Calculated properties

orthorhombic TiNiP in Pnma, #62 | r2SCAN meta-GGA | plasma energy: 2.16 eV | Fermi-surface rms average of vF: 1.88 ×10⁵ m/s | resistivity–mean free path product (ρλ): 21.0 ×10⁻¹⁶ Ω m² | min. plasma freq.: 1.81 eV | ωp,max: 2.51 eV | ρλ product along the best axis: 15.5 ×10⁻¹⁶ Ω m²
rhombohedral V2MoCr in R-3m, #166 | r2SCAN meta-GGA | plasma energy: 5.13 eV | Fermi-surface rms average of vF: 4.19 ×10⁵ m/s | resistivity–mean free path product (ρλ): 8.28 ×10⁻¹⁶ Ω m² | min. plasma freq.: 4.74 eV | ωp,max: 5.32 eV | ρλ product along the best axis: 7.60 ×10⁻¹⁶ Ω m²